Calculated properties

Cu2YBaGe2 (space group P-3m1), element: H | r2SCAN meta-GGA | average binding energy of interstitial H: 0.06 eV atom⁻¹ | relative volume change on filling with hydrogen: 2.1 % | hydrogen atoms accommodated per host formula unit: 2 | energy above the convex hull of competing phases when fully loaded with hydrogen: 113 meV atom⁻¹ | magnitude of ΔV per incorporated H atom: 1.4 Å3